half-Heusler ScNiBi | r2SCAN meta-GGA | average Bader charge of Sc 1.52 e | average Bader charge of Ni -0.86 e | average Bader charge of Bi -0.66 e
PdIn$_4$ in I4/mmm, tetragonal | r2SCAN meta-GGA | average Bader charge of Pd -0.87 e | average Bader charge of In 0.22 e